Calculated properties

wurtzite beryllium oxide, interstitial Ru (Ru_i) diffusion, q=+2; DFT (r2SCAN); migration barrier (in all three dimensions): 3.14 eV
β-gallium oxide, Cl–vacancy pair moving on the O sublattice, q=+3; hybrid DFT (HSE06) (remark: The guest and the vacancy have formal charges of one sign, so they may repel, and be kept together only by the definition; this method missed its lab check); migration barrier (along [0 1 0]): 1.93 eV